Calculated properties

Task: estimate the HSE06 + spin-orbit coupling result for AgBHg2S4 [Pmn21].
Answer: thermopower S (undoped, a direction, 900 K) -738 μV/K, Seebeck coefficient Sb of the undoped material at 900 K -660 μV/K and intrinsic Seebeck coefficient along the c axis at 900 K -761 μV/K

Q: What does HSE06 + spin-orbit coupling give for Al2B28Zn [P1]?
A: The Seebeck coefficient along the most conductive principal axis at 600 K without doping is -90 μV/K, the Seebeck coefficient along the most conductive principal axis at 900 K without doping is -82 μV/K, the thermoelectric power of the undoped crystal along its second-best conducting axis at 600 K is -254 μV/K, the thermoelectric power of the undoped crystal along its second-best conducting axis at 900 K is -223 μV/K, the Seebeck coeff. (intrinsic, 3rd most conductive direction, 600 K) is 63 μV/K and the Seebeck coeff. (intrinsic, 3rd most conductive direction, 900 K) is 78 μV/K.

Q: What does r2SCAN + spin-orbit coupling give for Al2C2Ca [P-3m1] (remark: The undoped crystal's own electrons and holes change the coefficient by 10 μV/K or more up to 10¹⁸ per cm³ at 900 K, and the second set's often at heavier doping and lower temperature too. Those values hang on the gap, and on giving electrons and holes the same relaxation time. r2SCAN usually makes a gap too narrow. HSE06 gives these bands a gap of 1.59 eV)?
A: The S (undoped, 600 K) is -379 μV/K and the S (undoped, 900 K) is -283 μV/K.

Task: estimate the r2SCAN + spin-orbit coupling result for Bi2ClDyO4 [P4/mmm].
Answer: S (undoped, 900 K) -616 μV/K

Task: estimate the r2SCAN + spin-orbit coupling result for CdCu2Se3SnTe [Cm] (remark: The undoped crystal's own electrons and holes change the coefficient by 10 μV/K or more up to 10¹⁹ per cm³ at 300 K, up to 10²⁰ at 600 K and up to 10²⁰ at 900 K, and the second set's often at heavier doping and lower temperature too. Those values, of which some even have their sign reversed, hang on the gap, and on giving electrons and holes the same relaxation time. r2SCAN usually makes a gap too narrow. HSE06 gives these bands a gap of 0.53 eV).
Answer: Seebeck coefficient along the most conductive principal axis at 300 K without doping -40 μV/K, Seebeck coefficient along the most conductive principal axis at 600 K without doping -43 μV/K, Seebeck coefficient along the most conductive principal axis at 900 K without doping -40 μV/K, thermoelectric power of the undoped crystal along its second-best conducting axis at 300 K -85 μV/K, thermoelectric power of the undoped crystal along its second-best conducting axis at 600 K -88 μV/K and thermoelectric power of the undoped crystal along its second-best conducting axis at 900 K -84 μV/K

Task: estimate the r2SCAN + spin-orbit coupling result for Cu2O3Si [Imm2] (remark: The undoped crystal's own electrons and holes change the coefficient by 10 μV/K or more up to 10¹⁸ per cm³ at 600 K and up to 10¹⁹ at 900 K, and the second set's often at heavier doping and lower temperature too. Those values, of which some even have their sign reversed, hang on the gap, and on giving electrons and holes the same relaxation time. r2SCAN usually makes a gap too narrow. HSE06 gives these bands a gap of 2.34 eV; The holes are so heavy that they may hop rather than move in bands, which the calculation assumes).
Answer: thermopower S (undoped, a direction, 600 K) -681 μV/K, thermopower S (undoped, a direction, 900 K) -475 μV/K, Seebeck coefficient Sb of the undoped material at 600 K -729 μV/K, Seebeck coefficient Sb of the undoped material at 900 K -507 μV/K, intrinsic Seebeck coefficient along the c axis at 600 K -583 μV/K and intrinsic Seebeck coefficient along the c axis at 900 K -420 μV/K

Q: What does r2SCAN + spin-orbit coupling give for Li5NaSn4 [R3m] (remark: The undoped crystal's own electrons and holes change the coefficient by 10 μV/K or more up to 10²¹ per cm³ at 300 K, up to 10²¹ at 600 K and up to 10²¹ at 900 K, and the second set's often at heavier doping and lower temperature too. Those values, of which some even have their sign reversed, hang on the overlap, and on giving electrons and holes the same relaxation time. r2SCAN can close a real gap. HSE06 gives these bands no gap)?
A: The thermopower S (undoped, a direction, 300 K) is -13 μV/K, the thermopower S (undoped, a direction, 600 K) is -25 μV/K, the thermopower S (undoped, a direction, 900 K) is -33 μV/K, the intrinsic Seebeck coefficient along the c axis at 300 K is -6 μV/K and the intrinsic Seebeck coefficient along the c axis at 600 K is -5 μV/K.

Q: What does r2SCAN + spin-orbit coupling give for Bi2SSe2 [R-3m] (remark: The undoped crystal's own electrons and holes change the coefficient by 10 μV/K or more up to 10¹⁸ per cm³ at 300 K, up to 10¹⁹ at 600 K and up to 10²⁰ at 900 K, and the second set's often at heavier doping and lower temperature too. Those values, of which some even have their sign reversed, hang on the gap, and on giving electrons and holes the same relaxation time. r2SCAN usually makes a gap too narrow. HSE06 gives these bands a gap of 0.13 eV)?
A: The S (undoped, 300 K) is -52 μV/K.

Q: What does HSE06 + spin-orbit coupling give for tetragonal InSe2Tl?
A: The S (undoped, 600 K) is -21 μV/K and the S (undoped, 900 K) is -39 μV/K.

Q: What does HSE06 + spin-orbit coupling give for AlBa3Sb3 [Cmce]?
A: The S (undoped, 900 K) is -46 μV/K.

Q: What does r2SCAN + spin-orbit coupling give for CuGaTe2 [R3m] (remark: The undoped crystal's own electrons and holes change the coefficient by 10 μV/K or more up to 10²⁰ per cm³ at 300 K, up to 10²¹ at 600 K and up to 10²¹ at 900 K, and the second set's often at heavier doping and lower temperature too. Those values, of which some even have their sign reversed, hang on the overlap, and on giving electrons and holes the same relaxation time. r2SCAN can close a real gap. HSE06 gives these bands no gap)?
A: The thermopower S (undoped, a direction, 300 K) is -3 μV/K, the thermopower S (undoped, a direction, 600 K) is -23 μV/K, the thermopower S (undoped, a direction, 900 K) is -34 μV/K, the intrinsic Seebeck coefficient along the c axis at 300 K is -41 μV/K, the intrinsic Seebeck coefficient along the c axis at 600 K is -78 μV/K and the intrinsic Seebeck coefficient along the c axis at 900 K is -103 μV/K.

Q: What does r2SCAN + spin-orbit coupling give for MgCd2ZnTe4 [I-4]?
A: The thermopower S (undoped, a direction, 900 K) is -545 μV/K and the intrinsic Seebeck coefficient along the c axis at 900 K is -526 μV/K.

Q: What does r2SCAN + spin-orbit coupling give for BaSr2Te3 [P-3m1]?
A: The thermopower S (undoped, a direction, 900 K) is -313 μV/K.

Task: estimate the r2SCAN + spin-orbit coupling result for Cu2ScTe4Y [P2/m] (remark: The undoped crystal's own electrons and holes change the coefficient by 10 μV/K or more up to 10¹⁸ per cm³ at 300 K, up to 10¹⁹ at 600 K and up to 10²⁰ at 900 K, and the second set's often at heavier doping and lower temperature too. Those values hang on the gap, and on giving electrons and holes the same relaxation time. r2SCAN usually makes a gap too narrow. HSE06 gives these bands a gap of 0.49 eV).
Answer: S (undoped, 300 K) 36 μV/K, S (undoped, 600 K) 42 μV/K and S (undoped, 900 K) 48 μV/K

Q: What does HSE06 + spin-orbit coupling give for Cd2OS [Cm]?
A: The S (undoped, 900 K) is -464 μV/K.

Q: What does HSE06 + spin-orbit coupling give for Ca2Sb2Zn [Cmc21]?
A: The S (undoped, 600 K) is -60 μV/K and the S (undoped, 900 K) is -59 μV/K.

Task: estimate the r2SCAN + spin-orbit coupling result for AgInS4Sn [Imma] (remark: The undoped crystal's own electrons and holes change the coefficient by 10 μV/K or more up to 10¹⁹ per cm³ at 900 K, and the second set's often at heavier doping and lower temperature too. Those values hang on the gap, and on giving electrons and holes the same relaxation time. r2SCAN usually makes a gap too narrow. HSE06 gives these bands a gap of 1.45 eV).
Answer: thermopower S (undoped, a direction, 600 K) -384 μV/K, thermopower S (undoped, a direction, 900 K) -281 μV/K, Seebeck coefficient Sb of the undoped material at 600 K -611 μV/K, Seebeck coefficient Sb of the undoped material at 900 K -406 μV/K, intrinsic Seebeck coefficient along the c axis at 600 K -554 μV/K and intrinsic Seebeck coefficient along the c axis at 900 K -381 μV/K

Task: estimate the r2SCAN + spin-orbit coupling result for Ba2Bi2O7 [Imma] (remark: The undoped crystal's own electrons and holes change the coefficient by 10 μV/K or more up to 10¹⁸ per cm³ at 600 K and up to 10²⁰ at 900 K, and the second set's often at heavier doping and lower temperature too. Those values, of which some even have their sign reversed, hang on the gap, and on giving electrons and holes the same relaxation time. r2SCAN usually makes a gap too narrow. HSE06 gives these bands a gap of 1.47 eV).
Answer: S (undoped, 600 K) -396 μV/K and S (undoped, 900 K) -291 μV/K

Q: What does HSE06 + spin-orbit coupling give for AuP [Imma]?
A: The S (undoped, 900 K) is -283 μV/K.

Task: estimate the r2SCAN + spin-orbit coupling result for La2BiInO7 [Imma].
Answer: S (undoped, 900 K) -491 μV/K

Task: estimate the r2SCAN + spin-orbit coupling result for PtSiZr [Pnma] (remark: The undoped crystal's own electrons and holes change the coefficient by 10 μV/K or more up to 10²¹ per cm³ at 300 K, up to 10²¹ at 600 K and up to 10²¹ at 900 K, and the second set's often at heavier doping and lower temperature too. Those values, of which some even have their sign reversed, hang on the overlap, and on giving electrons and holes the same relaxation time. HSE06 gives these bands no gap).
Answer: S (undoped, 300 K) -15 μV/K, S (undoped, 600 K) -12 μV/K and S (undoped, 900 K) -19 μV/K

Task: estimate the r2SCAN + spin-orbit coupling result for CuTe2Br [P21/c] (remark: The undoped crystal's own electrons and holes change the coefficient by 10 μV/K or more up to 10¹⁸ per cm³ at 600 K and up to 10²⁰ at 900 K, and the second set's often at heavier doping and lower temperature too. Those values, of which some even have their sign reversed, hang on the gap, and on giving electrons and holes the same relaxation time. r2SCAN usually makes a gap too narrow. HSE06 gives these bands a gap of 1.25 eV).
Answer: Seebeck coefficient along the most conductive principal axis at 600 K without doping -505 μV/K, Seebeck coefficient along the most conductive principal axis at 900 K without doping -384 μV/K, thermoelectric power of the undoped crystal along its second-best conducting axis at 600 K -243 μV/K, thermoelectric power of the undoped crystal along its second-best conducting axis at 900 K -196 μV/K, Seebeck coeff. (intrinsic, 3rd most conductive direction, 600 K) 133 μV/K and Seebeck coeff. (intrinsic, 3rd most conductive direction, 900 K) 66 μV/K

Q: What does r2SCAN + spin-orbit coupling give for C2NiSr [Amm2] (remark: The undoped crystal's own electrons and holes change the coefficient by 10 μV/K or more up to 10¹⁹ per cm³ at 300 K, up to 10²⁰ at 600 K and up to 10²¹ at 900 K, and the second set's often at heavier doping and lower temperature too. Those values, of which some even have their sign reversed, hang on the gap, and on giving electrons and holes the same relaxation time. r2SCAN usually makes a gap too narrow. HSE06 gives these bands a gap of 0.51 eV)?
A: The thermopower S (undoped, a direction, 300 K) is -288 μV/K, the thermopower S (undoped, a direction, 600 K) is -248 μV/K, the thermopower S (undoped, a direction, 900 K) is -237 μV/K, the Seebeck coefficient Sb of the undoped material at 300 K is -104 μV/K, the Seebeck coefficient Sb of the undoped material at 600 K is -121 μV/K and the Seebeck coefficient Sb of the undoped material at 900 K is -106 μV/K.

Q: What does r2SCAN + spin-orbit coupling give for Au5Cs7O2 [Immm] (remark: The undoped crystal's own electrons and holes change the coefficient by 10 μV/K or more up to 10¹⁹ per cm³ at 900 K, and the second set's often at heavier doping and lower temperature too. Those values, of which some even have their sign reversed, hang on the gap, and on giving electrons and holes the same relaxation time. r2SCAN usually makes a gap too narrow. HSE06 gives these bands a gap of 1.71 eV)?
A: The S (undoped, 600 K) is -721 μV/K and the S (undoped, 900 K) is -533 μV/K.

Task: estimate the r2SCAN + spin-orbit coupling result for ClGa4La3 [I4/mcm] (remark: The undoped crystal's own electrons and holes change the coefficient by 10 μV/K or more up to 10²¹ per cm³ at 300 K, up to 10²¹ at 600 K and up to 10²¹ at 900 K, and the second set's often at heavier doping and lower temperature too. Those values, of which some even have their sign reversed, hang on the overlap, and on giving electrons and holes the same relaxation time. r2SCAN can close a real gap. HSE06 gives these bands no gap).
Answer: thermopower S (undoped, a direction, 300 K) 6 μV/K, thermopower S (undoped, a direction, 600 K) 12 μV/K, thermopower S (undoped, a direction, 900 K) 19 μV/K, intrinsic Seebeck coefficient along the c axis at 300 K -18 μV/K, intrinsic Seebeck coefficient along the c axis at 600 K -22 μV/K and intrinsic Seebeck coefficient along the c axis at 900 K -22 μV/K

Q: What does r2SCAN + spin-orbit coupling give for CaMoN3 [C2/m] (remark: The undoped crystal's own electrons and holes change the coefficient by 10 μV/K or more up to 10¹⁹ per cm³ at 900 K, and the second set's often at heavier doping and lower temperature too. Those values hang on the gap, and on giving electrons and holes the same relaxation time. r2SCAN usually makes a gap too narrow. HSE06 gives these bands a gap of 1.73 eV)?
A: The S (undoped, 600 K) is 104 μV/K and the S (undoped, 900 K) is 71 μV/K.

Q: What does r2SCAN + spin-orbit coupling give for PbSnTe2 [R3m] (remark: The undoped crystal's own electrons and holes change the coefficient by 10 μV/K or more up to 10¹⁹ per cm³ at 300 K, up to 10²⁰ at 600 K and up to 10²⁰ at 900 K, and the second set's often at heavier doping and lower temperature too. Those values, of which some even have their sign reversed, hang on the gap, and on giving electrons and holes the same relaxation time. r2SCAN usually makes a gap too narrow. HSE06 gives these bands a gap of 0.16 eV)?
A: The thermopower S (undoped, a direction, 300 K) is 39 μV/K, the thermopower S (undoped, a direction, 600 K) is 13 μV/K, the intrinsic Seebeck coefficient along the c axis at 300 K is -139 μV/K, the intrinsic Seebeck coefficient along the c axis at 600 K is -120 μV/K and the intrinsic Seebeck coefficient along the c axis at 900 K is -105 μV/K.

Q: What does HSE06 + spin-orbit coupling give for Hf2ZrNiPd3As4 [Pm]?
A: The Seebeck coefficient along the most conductive principal axis at 300 K without doping is -9 μV/K, the Seebeck coefficient along the most conductive principal axis at 600 K without doping is 6 μV/K, the Seebeck coefficient along the most conductive principal axis at 900 K without doping is 19 μV/K, the thermoelectric power of the undoped crystal along its second-best conducting axis at 300 K is -14 μV/K, the thermoelectric power of the undoped crystal along its second-best conducting axis at 600 K is -17 μV/K and the thermoelectric power of the undoped crystal along its second-best conducting axis at 900 K is -21 μV/K.

Q: What does r2SCAN + spin-orbit coupling give for CuLa3Se7Sn [P63]?
A: The S (undoped, 900 K) is -276 μV/K.

Task: estimate the r2SCAN + spin-orbit coupling result for weberite-type Na2O7Te2 (remark: The holes are so heavy that they may hop rather than move in bands, which the calculation assumes).
Answer: thermopower S (undoped, a direction, 900 K) -879 μV/K, Seebeck coefficient Sb of the undoped material at 900 K -762 μV/K and intrinsic Seebeck coefficient along the c axis at 900 K -836 μV/K

Q: What does r2SCAN + spin-orbit coupling give for CuGeP3Si [Cm] (remark: The undoped crystal's own electrons and holes change the coefficient by 10 μV/K or more up to 10²⁰ per cm³ at 300 K, up to 10²⁰ at 600 K and up to 10²⁰ at 900 K, and the second set's often at heavier doping and lower temperature too. Those values, of which some even have their sign reversed, hang on the overlap, and on giving electrons and holes the same relaxation time. r2SCAN can close a real gap. HSE06 gives these bands a gap of 0.37 eV)?
A: The Seebeck coeff. (intrinsic, 3rd most conductive direction, 300 K) is 48 μV/K, the Seebeck coeff. (intrinsic, 3rd most conductive direction, 600 K) is -57 μV/K and the Seebeck coeff. (intrinsic, 3rd most conductive direction, 900 K) is -140 μV/K.

Q: What does r2SCAN + spin-orbit coupling give for C3Y4 [I-43d] (remark: The undoped crystal's own electrons and holes change the coefficient by 10 μV/K or more up to 10¹⁸ per cm³ at 900 K, and the second set's often at heavier doping and lower temperature too. Those values hang on the gap, and on giving electrons and holes the same relaxation time. r2SCAN usually makes a gap too narrow. HSE06 gives these bands a gap of 1.13 eV)?
A: The S (undoped, 600 K) is 126 μV/K and the S (undoped, 900 K) is 142 μV/K.